[r2SCAN+rVV10] C2H3InO5 [I-42d, no. 122]: n-type DOS effective mass = 3.4 m₀, NC (300 K) = 1.6e+20 cm⁻³, splitting between the lowest and second-lowest conduction bands = 0.00 eV, hole eff. mass = 3.6 m₀, mh* (DOS) = 5.6 m₀, VB effective density of states at 300 K = 3.3e+20 cm⁻³